First-principles data

We ran PBE+U on Sr2MnSn2O7 (space group P-421m) and found that its total spin moment is 0.00 μB per formula unit.
When BiInS₄ (space group P2/m, No. 10) is calculated with r2SCAN+rVV10, the total spin moment is 0.00 μB per formula unit.
When cubic holmium oxide is calculated with r2SCAN+rVV10 (remark: 4f moments left out), the total spin moment is 0.00 μB per formula unit.
We ran r2SCAN on Rb3K(TeO3)2 (space group P-3m1) and found that its total spin moment is 0.00 μB per formula unit.
When ScTe₂ (space group P-3m1, No. 164) is calculated with r2SCAN+D4, the total spin moment is 0.00 μB per formula unit.
We ran PBE on HgTe (space group F-43m) and found that its total spin moment is 0.00 μB per formula unit.
When NiV2O6 (space group P-1) is calculated with r2SCAN+U (remark: the magnetic order is undecided), the total spin moment is 2.00 μB per formula unit.
We ran r2SCAN on ScReSn4 (space group I4/mcm) and found that its total spin moment is 0.00 μB per formula unit.
We ran r2SCAN on Ba4Mn2TiSbO11 (space group I41md) and found that its total spin moment is 0.00 μB per formula unit.
We ran r2SCAN+U on Cu₁₅Mg₈CoO₃₂ (space group C2/m, No. 12) (remark: the magnetic order is undecided) and found that its total spin moment is 2.00 μB per formula unit.
When CsBe₃CoF₉ (space group P-6c2, No. 188) is calculated with r2SCAN (remark: another spin order may be lower), the total spin moment is 3.00 μB per formula unit.
When PtMn₃B₂ (space group Fmm2, No. 42) is calculated with r2SCAN-L (remark: another spin order may be lower), the total spin moment is 8.19 μB per formula unit.
We ran r2SCAN+rVV10 on PbYBi₁₀OSe₈ (space group Cm, No. 8) and found that its total spin moment is 0.00 μB per formula unit.
When AgIO₃ (silver iodate) (space group P2₁3, No. 198) is calculated with r2SCAN, the total spin moment is 0.00 μB per formula unit.
We ran PBEsol on ZrFeH2 (space group Cmmm) and found that its total spin moment is 0.39 μB per formula unit.
We ran r2SCAN+rVV10 on SrPd₃O₄ (space group Pm-3n, No. 223) and found that its total spin moment is 0.00 μB per formula unit.